Simulation summary

Q: What does r2SCAN meta-GGA give for TaAl2Si in I4/mmm?
A: The volume of the conventional unit cell (8 atoms) is 120.5 Å³.